DFT results

## Sc2Ir3Ga in P-3m1
r2SCAN meta-GGA results
Sc 3d contribution to N(EF) in states per eV per Sc atom: 0.040
Ir 5d contribution to N(EF) in states per eV per Ir atom: 0.042
Ga 4s contribution to N(EF) in states per eV per Ga atom: 0.001
Ga 4p contribution to N(EF) in states per eV per Ga atom: 0.012

## MoTi3As4 in P-3m1, no. 164
r2SCAN meta-GGA results
Ti 3d contribution to N(EF) in states per eV per Ti atom: 0.99
Mo 4d contribution to N(EF) in states per eV per Mo atom: 0.77
As 4s contribution to N(EF) in states per eV per As atom: 0.005
As 4p contribution to N(EF) in states per eV per As atom: 0.066

## Fe4VSc in F-43m, no. 216
r2SCAN meta-GGA results
Sc 3d contribution to N(EF) in states per eV per Sc atom: 0.47
V 3d contribution to N(EF) in states per eV per V atom: 0.94
Fe 3d contribution to N(EF) in states per eV per Fe atom: 0.54

## BiGaMg14 in Amm2, no. 38
r2SCAN meta-GGA results
Ga 4s contribution to N(EF) in states per eV per Ga atom: 0.066
Ga 4p contribution to N(EF) in states per eV per Ga atom: 0.43
Bi 6s contribution to N(EF) in states per eV per Bi atom: 0.036
Bi 6p contribution to N(EF) in states per eV per Bi atom: 0.25

## V2CuTe4 in Fd-3m, no. 227
r2SCAN+rVV10 results
Cu 3d contribution to N(EF) in states per eV per Cu atom: 0.19
V 3d contribution to N(EF) in states per eV per V atom: 0.94
Te 5s contribution to N(EF) in states per eV per Te atom: 0.007
Te 5p contribution to N(EF) in states per eV per Te atom: 0.34

## Sn2Ga2In in I4/mmm, no. 139
r2SCAN meta-GGA results
In 5s contribution to N(EF) in states per eV per In atom: 0.10
In 5p contribution to N(EF) in states per eV per In atom: 0.28
Ga 4s contribution to N(EF) in states per eV per Ga atom: 0.066
Ga 4p contribution to N(EF) in states per eV per Ga atom: 0.19
Sn 5s contribution to N(EF) in states per eV per Sn atom: 0.078
Sn 5p contribution to N(EF) in states per eV per Sn atom: 0.29

## ZnPtTi in P-62m, no. 189
r2SCAN meta-GGA results
Ti 3d contribution to N(EF) in states per eV per Ti atom: 1.05
Pt 5d contribution to N(EF) in states per eV per Pt atom: 0.14
Zn 3d contribution to N(EF) in states per eV per Zn atom: 0.010

## Bi2PtS in R-3m, no. 166
r2SCAN meta-GGA results
Pt 5d contribution to N(EF) in states per eV per Pt atom: 0.18
Bi 6s contribution to N(EF) in states per eV per Bi atom: 0.025
Bi 6p contribution to N(EF) in states per eV per Bi atom: 0.50
S 3p contribution to N(EF) in states per eV per S atom: 0.29

## SrMgPt2Al2 in P-3m1
r2SCAN meta-GGA results
Sr 4d contribution to N(EF) in states per eV per Sr atom: 0.40
Pt 5d contribution to N(EF) in states per eV per Pt atom: 0.24
Al 3p contribution to N(EF) in states per eV per Al atom: 0.65

## Al6Hf2Sc in P6/mmm, no. 191
r2SCAN meta-GGA results
Sc 3d contribution to N(EF) in states per eV per Sc atom: 0.50
Hf 5d contribution to N(EF) in states per eV per Hf atom: 0.68
Al 3p contribution to N(EF) in states per eV per Al atom: 0.13

## Zr3N2 in Immm, no. 71
r2SCAN meta-GGA results
Zr 4d contribution to N(EF) in states per eV per Zr atom: 0.56
N 2p contribution to N(EF) in states per eV per N atom: 0.089

## La5BaSe6 in C2/m, no. 12
r2SCAN+rVV10 results
Ba 5d contribution to N(EF) in states per eV per Ba atom: 0.48
La 5d contribution to N(EF) in states per eV per La atom: 0.86
La 4f contribution to N(EF) in states per eV per La atom: 0.20
Se 4p contribution to N(EF) in states per eV per Se atom: 0.060

## InPt12Sb3 in Fmm2, no. 42
r2SCAN meta-GGA results
Pt 5d contribution to N(EF) in states per eV per Pt atom: 0.36
In 5s contribution to N(EF) in states per eV per In atom: 0.024
In 5p contribution to N(EF) in states per eV per In atom: 0.067
Sb 5s contribution to N(EF) in states per eV per Sb atom: 0.032
Sb 5p contribution to N(EF) in states per eV per Sb atom: 0.26

## RhVNb2 in P42/mmc, no. 131
r2SCAN meta-GGA results
Nb 4d contribution to N(EF) in states per eV per Nb atom: 0.58
V 3d contribution to N(EF) in states per eV per V atom: 1.17
Rh 4d contribution to N(EF) in states per eV per Rh atom: 0.45

## MnCu8 in I4/mmm
r2SCAN meta-GGA results
Mn 3d contribution to N(EF) in states per eV per Mn atom: 0.45
Cu 3d contribution to N(EF) in states per eV per Cu atom: 0.11

## Fe3Hf5 in P4/mmm, no. 123
r2SCAN meta-GGA results
Hf 5d contribution to N(EF) in states per eV per Hf atom: 0.62
Fe 3d contribution to N(EF) in states per eV per Fe atom: 0.43